DFT results

r2SCAN+rVV10 run on dirubidium trisulfide [Cmc21, orthorhombic] finished: cell volume V = 589.2 Å³, number of formula units Z = 4
PBEsol run on RuPd5 [C2/m, monoclinic] finished: cell volume V = 171.4 Å³, number of atoms in the cell = 12